Calculated properties

[PBEsol+DMFT] monoclinic VW2CN2 (C2, no. 5), at 5 GPa: Sommerfeld parameter γ = 5.916 mJ/(mol K²)
[r²SCAN] monoclinic Ag2Sn3Se6 (C2/m, no. 12): hull distance = 6 meV atom⁻¹, crystal binding energy relative to isolated atoms = 3.15 eV per atom, DOS at the Fermi level = 0.26 per eV per atom, band-structure Sommerfeld coefficient γ_band = 6.7 mJ/(mol K²), ρ = 6.47 g/cm^3, formation energy with SOC = -0.350 eV per atom